Simulation summary

CoZnCrO$_{4}$ (Imma) by r²SCAN → net magnetic moment per formula unit 0.00 μB
RuCo (R$\bar{3}$m) by LDA → net magnetic moment per formula unit 0.00 μB
Co$_{2}$AgAl (P3m1) by r2SCAN+rVV10 (remark: another spin order may be lower) → net magnetic moment per formula unit 3.65 μB
ThSnI6 (P-31c) by r2SCAN+rVV10 → net magnetic moment per formula unit 0.00 μB